{"formula": "Ge-on-Ga or Ge-on-In substitutional defect at the interface of In0.25Ga0.75As on (001) GaAs", "case": "1.56 x 10^14 cm^-2", "xc": "HSE06", "energy at the Ga site in bulk GaAs relative to the main interface site [eV]": 0.04, "energy on the Ga site in the third GaAs atomic layer relative to the main interface site [eV]": 0.00, "relative energy when substituting for Ga in the first GaAs atomic layer (main interface site = 0) [eV]": 0.00, "energy at the Ga site in bulk In0.25Ga0.75As relative to the main interface site [eV]": -0.03}
{"formula": "tetragonal Nb2Te", "sg": "#129", "xc": "r2SCAN+rVV10", "position of the reflectivity dip [nm]": 480, "R at the reflectance dip [%]": 45}
{"formula": "Th2PuP3", "sg": "Immm", "xc": "r2SCAN", "P 3p electron count per atom (filled states)": 3.6, "occupied P 3p band centre relative to EF [eV]": -2.99}
{"formula": "trigonal Sc4In2O9", "sg": "#165", "case": "Cr_Sc, Wyckoff position 4d (1/3, 2/3, 0.31), most favorable growth conditions for the defect", "xc": "r2SCAN with HSE06 band edges", "E_form (EF at midgap) [eV]": 0.23}
{"formula": "orthorhombic caesium tetrachloroaluminate", "sg": "#62", "case": "hole carriers", "xc": "r2SCAN + SOC", "remark": "The holes are so heavy that they may hop rather than move in bands, which the calculation assumes", "900 K Seebeck coefficient when doped to 1e+18 carriers per cubic centimeter [uV/K]": 819, "900 K Seebeck coefficient when doped to 1e+19 carriers per cubic centimeter [uV/K]": 620, "900 K Seebeck coefficient when doped to 1e+20 carriers per cubic centimeter [uV/K]": 422, "900 K Seebeck coefficient when doped to 1e+21 carriers per cubic centimeter [uV/K]": 226}
{"formula": "monoclinic BiRuO5", "sg": "#15", "xc": "r2SCAN+rVV10", "E_form [eV/atom]": -0.94}
{"formula": "Na2BaO2", "sg": "P-3m1", "case": "(0001) surface", "xc": "HSE06, as a correction to r2SCAN+rVV10", "remark": "about 0.4 eV more on a face of like energy", "surface ionisation energy calculated with HSE06 [eV]": 3.44, "surface HSE06 electron affinity [eV]": -0.85}
{"formula": "NdFeO3", "sg": "Pnma", "xc": "r2SCAN+U", "1D u_rms(Nd) at 0 K [angstrom]": 0.032, "1D u_rms(Fe) at 0 K [angstrom]": 0.037, "1D u_rms(O) at 0 K [angstrom]": 0.056}
{"formula": "rhombohedral Li7UO6", "sg": "#146", "xc": "r2SCAN+U", "U spin moment magnitude (with SOC) [μ_B]": 0.84, "net spin magnetisation including spin-orbit coupling [μB per formula unit]": 0.95}
{"formula": "LaInPO", "sg": "R-3m", "xc": "r2SCAN + SOC", "Seebeck coefficient S (undoped, DOS scattering, 900 K) [uV/K]": 182}
{"formula": "(103) tetragonal AcHg2O surface", "sg": "#129", "xc": "r2SCAN", "work function φ [eV]": 3.17}
{"formula": "Ga2MoO5", "sg": "C2/c", "xc": "r2SCAN", "remark": "the magnetic order is undecided", "largest local moment [μ_B]": 1.14, "saturation magnetization [T]": 0.06, "spin polarization ratio at the Fermi energy (absolute value) [%]": 8, "magnetic energy difference ΔE = E_other − EFM (lowest-energy other order) [meV per magnetic atom]": 0.0}
{"formula": "Ta4Nb5Ru", "sg": "P4/mmm", "xc": "r2SCAN", "remark": "metallic, and in good metals electrons carry most of the heat", "Pugh's ductility index (B/G)": 3.60, "longitudinal sound velocity [km/s]": 4.75, "transverse speed of sound [km/s]": 2.14, "vm [km/s]": 2.41, "Debye temperature θD [K]": 276, "lower limit of lattice thermal conductivity [W m-1 K-1]": 0.74}
{"formula": "tetragonal Th3Am2O9", "sg": "#119", "xc": "HSE06", "calculated band gap [eV]": 1.96}
{"formula": "(110) tetragonal MnCo3Ga4 surface", "sg": "#123", "case": "3.9 Å slab", "xc": "PBEsol+SOC", "work function φ [eV]": 4.67}
{"formula": "tetragonal Y2MgPt4Si3", "sg": "#115", "xc": "r2SCAN", "ρλ along the worst axis [×10⁻¹⁶ Ω m²]": 29.4}
{"formula": "BaAg3", "sg": "Pmmn", "xc": "r2SCAN", "⟨V_Bader⟩(Ba) [Å^3]": 30.4, "⟨V_Bader⟩(Ag) [Å^3]": 26.0}
{"formula": "hexagonal Sc3PdAl3Si2", "sg": "#189", "xc": "PET-OMAD-S (machine-learned potential)", "cell volume per atom [A^3/atom]": 16.8}
{"formula": "monoclinic zinc diarsenide", "case": "hole carriers", "xc": "HSE06 + SOC", "(PF/τ)_max (300 K) [×10¹⁰ W/(m K² s)]": 8.7, "(PF/τ)_max (600 K) [×10¹⁰ W/(m K² s)]": 20, "(PF/τ)_max (900 K) [×10¹⁰ W/(m K² s)]": 31}
{"formula": "hexagonal HfIrSn", "sg": "#189", "xc": "r2SCAN", "mean atoms-in-molecules (AIM) charge on Hf [e]": 1.76, "mean atoms-in-molecules (AIM) charge on Ir [e]": -1.96, "mean atoms-in-molecules (AIM) charge on Sn [e]": 0.20}
{"formula": "monoclinic WAlO4", "sg": "#12", "case": "+2% biaxial strain parallel to (001)", "xc": "PBEsol", "remark": "without LO-TO splitting", "highest Γ-point phonon frequency [cm^-1]": 854}
{"formula": "tetragonal Sc4Bi2O", "sg": "#139", "xc": "r2SCAN", "bulk modulus B0 [GPa]": 80}
{"formula": "tetragonal Cs2NiBr5", "sg": "#107", "xc": "PBEsol+SOC", "net spin moment [μB/atom]": 0.12}
{"formula": "monoclinic Ba2In3Sn2", "sg": "#12", "xc": "r2SCAN", "C11 [GPa]": 64.7, "C12 [GPa]": 27.8, "C13 [GPa]": 21.4, "C22 [GPa]": 65.5, "C23 [GPa]": 26.1, "C33 [GPa]": 50.9}
{"formula": "wolframite-type magnesium molybdate", "sg": "#13", "case": "Na_Mo, site fraction 1/4", "xc": "HSE06", "substitutional energy [eV]": 11.65}
{"formula": "rhombohedral Zn5Sn3Se8", "sg": "#166", "xc": "PBEsol", "lowest zone-center optical phonon frequency (negative if imaginary) [cm^-1]": 19.93}
{"formula": "trigonal Y3BiSe2", "sg": "#164", "xc": "r2SCAN+rVV10", "remark": "metallic, and in good metals electrons carry most of the heat", "electronic part of the thermal conductivity (WF law, r2SCAN, 300 K) [W m-1 K-1]": 13, "Pugh's ductility index (B/G)": 1.97, "longitudinal sound velocity [km/s]": 4.36, "transverse speed of sound [km/s]": 2.40, "vm [km/s]": 2.67, "Debye temperature θD [K]": 269, "lower limit of lattice thermal conductivity [W m-1 K-1]": 0.58}
{"formula": "orthorhombic HfZr2TiO8", "sg": "#21", "case": "-1.5% biaxial strain parallel to (010)", "xc": "evGW@r2SCAN", "calculated band gap [eV]": 6.14}
{"formula": "orthorhombic Ba3SrS4", "sg": "#65", "case": "CB electrons", "xc": "HSE06 + SOC", "(PF/τ)_max (300 K) [×10¹⁰ W/(m K² s)]": 10, "(PF/τ)_max (600 K) [×10¹⁰ W/(m K² s)]": 29, "(PF/τ)_max (900 K) [×10¹⁰ W/(m K² s)]": 53}
{"formula": "tetragonal Y4UAs5", "sg": "#87", "xc": "r2SCAN", "Vzz at the Y nucleus [×10²¹ V/m²]": 0.34, "Y quadrupolar asymmetry parameter ηQ": 0.23}
{"formula": "Mg4ZnSe5", "sg": "R3m", "case": "interstitial Se", "xc": "HSE06", "remark": "further charges may be stable", "transition level ε(2+/0) measured from the VBM [eV]": 0.39, "transition level ε(2+/0) measured down from the CBM [eV]": 2.66, "transition level ε(0/2-) measured from the VBM [eV]": 2.94, "transition level ε(0/2-) measured down from the CBM [eV]": 0.11}
{"formula": "orthorhombic Ba3Tb2P4S16", "sg": "#60", "xc": "PBE", "E_form [eV/atom]": -1.19}